Computed values

InZr₄N₃ (P6₃/mmc) | r²SCAN | volume of the unit cell 235.4 Å³ | number of formula units Z 2
GeBi₂S₂Te₂ (Imm2) | PET-MAD-S 1.6 (machine-learned potential) | volume of the unit cell (Z = 2) 426.4 Å³ | volume per atom 30.46 Å³
CuMoO₄ (Cmcm) | r²SCAN | unit cell volume 306.4 Å³ | number of formula units Z 4 | volume per atom 12.77 Å³
wurtzite CuI (P63mc) | r²SCAN | cell volume 110.8 Å³ | number of atoms in the cell 4
MnCdV₂O₇ (C2) | r²SCAN (remark: not the ground state) | volume of the conventional unit cell 290.8 Å³ | number of formula units Z 2
L12 YPt₃ | rVV10 | unit-cell volume 72.40 Å³ | number of formula units Z 1
GeCSi₆ (Cm) | GFN1-xTB (tight binding) | cell volume V 307.7 Å³ | number of atoms in the cell 16 | volume per atom 19.23 Å³
HfPbGe₂O₈ (C2/m) | r2SCAN-L | conventional cell volume (24 atoms) 272.9 Å³
α-Ti (P6₃/mmc) | PBEsol+SOC | unit cell volume (2 atoms) 33.37 Å³ | volume per atom 16.69 Å³
Hf₄TiN₅ (C2/m) | SCAN | conventional cell volume 221.1 Å³ | number of formula units Z 2 | volume per atom 11.05 Å³
C4H9As7 (P21/m) | HSE06+D3(BJ) | conventional cell volume (Z = 2) 579.4 Å³
Cs3H2F (I4/mmm) | r²SCAN | cell volume (Z = 2) 360.8 Å³
LiLu₃Au₂In₃ (P6̄2m) | r²SCAN | unit cell volume 191.8 Å³ | number of formula units Z 1 | volume per atom 21.31 Å³
NaWO2N (Pmc21) | r2SCAN+rVV10 | cell volume V 232.0 Å³ | number of formula units Z 4 | volume per atom 11.60 Å³
CoAgAl₂ (P4/mmm) | PET-OMat-S (machine-learned potential) | cell volume (4 atoms) 56.29 Å³
cubic SnSe (P2₁3) | r²SCAN | volume of the unit cell 1852 Å³ | number of formula units Z 32
Hf₂GaC (R3m) | PET-OMAD-S (machine-learned potential) | cell volume (hexagonal axes, Z = 3) 191.7 Å³
TlNiO₃ (Pnma) | r²SCAN | unit cell volume 212.0 Å³ | number of atoms in the cell 20
TaP (I4₁md) | PET-MAD-S 1.6+D3(BJ) (machine-learned potential) | cell volume V 123.3 Å³ | number of formula units Z 4
Ba2SrCaS4 (P2/m) | r²SCAN | cell volume (8 atoms) 233.0 Å³
Au3AsS3 (R3c) | GGA-PBEsol | volume of the conventional unit cell (hexagonal axes, Z = 6) 865.7 Å³
ScTaMo4 (C2/m) | PET-OMat-S (machine-learned potential) | conventional cell volume (Z = 2) 202.1 Å³
Sc₂Hf₉N₁₂ (R3̄m) | r²SCAN | unit cell volume (hexagonal axes) 810.8 Å³ | number of atoms in the cell 69
Tm₂BiO₂ (I4/mmm) | r²SCAN | unit cell volume 191.8 Å³ | number of formula units Z 2 | volume per atom 19.18 Å³
Ga₄As₂O₉ (Pbam) | r2SCAN+rVV10 | unit cell volume 364.5 Å³ | number of atoms in the cell 30
LaBiFe₂O₆ (R3) | GGA-PBEsol (remark: doubtful) | conventional cell volume (hexagonal axes, Z = 3) 338.5 Å³ | volume per atom 11.28 Å³
AgCuBeSiTe₄ (Pc) | HSE06+D3 | unit cell volume 403.0 Å³ | number of formula units Z 2 | volume per atom 25.19 Å³
Ti₄TaW₃C₄ (Cm) | r²SCAN | unit-cell volume (Z = 2) 307.5 Å³ | volume per atom 12.81 Å³
LiAgCu (Imm2) | LDA | volume of the conventional unit cell (6 atoms) 79.70 Å³
MgZn₅CdSe₇ (Cm) | LDA | unit cell volume (Z = 2) 640.5 Å³
Ce₇FeBr₁₂ (R3̄) | r2SCAN+rVV10 | cell volume V (hexagonal axes, Z = 3) 2025 Å³ | volume per atom 33.75 Å³
CdHg₄SeTe₄ (Imm2) | r²SCAN | unit cell volume 682.4 Å³ | number of formula units Z 2